{"formula": "alpha-molybdenum diboride", "sg": "P6/mmm, no. 191", "xc": "PBE", "unit cell volume (Z = 1) [Å³]": 26.43}
{"formula": "trigonal Ga4InAl3O12", "sg": "P-3m1, no. 164", "xc": "PBE", "unit cell volume [Å³]": 211.7, "number of formula units Z": 1}
{"formula": "orthorhombic In3MgLa2", "sg": "Fmmm, no. 69", "xc": "r2SCAN+rVV10", "unit cell volume (48 atoms) [Å³]": 1339}
{"formula": "tetragonal zinc indium selenide", "sg": "P-42m, no. 111", "xc": "r²SCAN", "unit cell volume [Å³]": 190.8, "number of formula units Z": 1}